At the mBEEF level, Ba₂IrNiO₆ (barium iridium nickel oxide) in Fm3̄m shows a cell volume V of 526.9 Å³ and a number of formula units Z of 4.
According to LDA, NiAs-type NbS in P63/mmc has a cell volume V of 59.90 Å³ and a number of formula units Z of 2.
At the r2SCAN level, Rh₂InAs (rhodium indium arsenide) in P2₁/c shows a cell volume V (16 atoms) of 271.7 Å³.
At the r2SCAN+rVV10 level, LuCr₂AlO₆ (lutetium chromium aluminum oxide) in R3 shows a cell volume V (hexagonal axes, Z = 3) of 305.0 Å³.
At the HSE06 level, ScMoB₂O₆ in R3̄ shows a cell volume V (hexagonal axes) of 300.0 Å³, a number of formula units Z of 3 and a volume per atom of 10.00 Å³.
According to r2SCAN+rVV10, In₅AsP₄ in I4̄ has a cell volume V (20 atoms) of 519.6 Å³ and a volume per atom of 25.98 Å³.
According to r2SCAN+U, Fe3ScO6 in Cm has a cell volume V of 232.2 Å³, a number of formula units Z of 2 and a volume per atom of 11.61 Å³.
At the r2SCAN level, CsCl-type MgRh shows a cell volume V (Z = 1) of 29.46 Å³ and a volume per atom of 14.73 Å³.
At the PBEsol level, LiMnZrS₄ (lithium manganese zirconium sulfide) in Imma shows a cell volume V of 534.2 Å³ and a number of atoms in the cell of 28.
At the PBE level, Ta2WCN2 in Amm2 shows a cell volume V of 138.2 Å³ and a number of formula units Z of 2.
According to PBEsol, the V-Ga-Rh compound V₆GaRh in Pm3̄ has a cell volume V (Z = 1) of 105.1 Å³ and a volume per atom of 13.13 Å³.
According to PBE, TiTaNbN₃ (titanium tantalum niobium nitride) in P3m1 has a cell volume V of 62.36 Å³ and a number of atoms in the cell of 6.
At the HSE06 level, ScHfN₂ (scandium hafnium nitride) in P6₃/mmc shows a cell volume V (Z = 2) of 92.01 Å³.
At the PET-OMat-S (machine-learned potential) level, Hg₂Zn₂Se₂STe in Pm shows a cell volume V of 219.9 Å³ and a number of formula units Z of 1.
At the optB88-vdW level, tin carbide in P3m1 shows a cell volume V of 105.3 Å³, a number of formula units Z of 3 and a volume per atom of 17.56 Å³.
At the r2SCAN level, HfTi₂P₄ (hafnium titanium phosphide) in Immm shows a cell volume V of 218.0 Å³ and a number of formula units Z of 2.